Simulation summary

With r2SCAN+rVV10 with HSE06 band edges, we obtain for 1L-SnSe$_{2}$/1L-HfNI (remark: this method failed a lab check: barrier for holes) a hole barrier from the lower sheet into the upper of 1.28 eV.

With r2SCAN+rVV10 with HSE06 band edges, we obtain for 1L-LaOI/1L-ZrSSe (remark: this method failed a lab check: barrier for holes) a hole barrier from the lower sheet into the upper of 0.675 eV.

Calculations on 1L-MgAl$_{2}$S$_{4}$/1L-ZrNCl with r2SCAN+rVV10 with HSE06 band edges (remark: this method failed a lab check: barrier for holes) yield a hole barrier from the lower sheet into the upper of -1.487 eV.

Calculations on CdBr2 on PtTeS with r2SCAN+rVV10 with HSE06 band edges (remark: this method failed a lab check: barrier for holes) yield a hole barrier from the lower sheet into the upper of 1.42 eV.

With r2SCAN+rVV10 with HSE06 band edges, we obtain for 1L-InSe/1L-MoSe$_{2}$ (remark: this method failed a lab check: barrier for holes) a hole barrier from the lower sheet into the upper of 0.820 eV.

With r2SCAN+rVV10 with HSE06 band edges, we obtain for PtTeS on PtS2 (remark: this method failed a lab check: barrier for holes) a hole barrier from the lower sheet into the upper of -0.471 eV.

Calculations on 1L-InSe/1L-WTeS with r2SCAN+rVV10 with HSE06 band edges (remark: this method failed a lab check: barrier for holes) yield a hole barrier from the lower sheet into the upper of 0.404 eV.

Calculations on 1L-MoSeS/1L-WSeTe with r2SCAN+rVV10 with HSE06 band edges (remark: this method failed a lab check: barrier for holes) yield a hole barrier from the lower sheet into the upper of 1.534 eV.

With r2SCAN+rVV10 with HSE06 band edges, we obtain for InSe on SnS (remark: this method failed a lab check: barrier for holes) a hole barrier from the lower sheet into the upper of 1.326 eV.

Calculations on Mo0.25W0.75S2 on WSTe with r2SCAN+rVV10 with HSE06 band edges (remark: this method failed a lab check: barrier for holes) yield a hole barrier from the lower sheet into the upper of 1.29 eV.

Calculations on 1L-TiNBr/1L-BiOI with r2SCAN+rVV10 with HSE06 band edges (remark: this method failed a lab check: barrier for holes) yield a hole barrier from the lower sheet into the upper of 0.166 eV.

Calculations on 1L-WS$_{2}$/1L-PtSSe with r2SCAN+rVV10 with HSE06 band edges (remark: this method failed a lab check: barrier for holes) yield a hole barrier from the lower sheet into the upper of -0.159 eV.

Calculations on 1L-ZrSeS/1L-ZrSSe with r2SCAN+rVV10 with HSE06 band edges (remark: this method failed a lab check: barrier for holes) yield a hole barrier from the lower sheet into the upper of -0.099 eV.

With r2SCAN+rVV10 with HSE06 band edges, we obtain for 1L-PtSeS/1L-PtSe$_{2}$ (remark: this method failed a lab check: barrier for holes) a hole barrier from the lower sheet into the upper of 0.736 eV.

Calculations on 1L-MoSeTe/1L-WSe$_{2}$ with r2SCAN+rVV10 with HSE06 band edges (remark: this method failed a lab check: barrier for holes) yield a hole barrier from the lower sheet into the upper of -0.211 eV.

Calculations on 1L-W$_{0.25}$Mo$_{0.75}$Se$_{2}$/1L-WSTe with r2SCAN+rVV10 with HSE06 band edges (remark: this method failed a lab check: barrier for holes) yield a hole barrier from the lower sheet into the upper of 0.824 eV.

Calculations on 1L-WTeS/1L-MoTeS with r2SCAN+rVV10 with HSE06 band edges (remark: this method failed a lab check: barrier for holes) yield a hole barrier from the lower sheet into the upper of -0.161 eV.

Calculations on HfSSe on MoTeS with r2SCAN+rVV10 with HSE06 band edges (remark: this method failed a lab check: barrier for holes) yield a hole barrier from the lower sheet into the upper of -0.0298 eV.

Calculations on 1L-GaGeTe/1L-PbI$_{2}$ with r2SCAN+rVV10 with HSE06 band edges (remark: this method failed a lab check: barrier for holes) yield a hole barrier from the lower sheet into the upper of -1.488 eV.

With r2SCAN+rVV10 with HSE06 band edges, we obtain for PtSeS on MoSeTe (remark: this method failed a lab check: barrier for holes) a hole barrier from the lower sheet into the upper of 1.52 eV.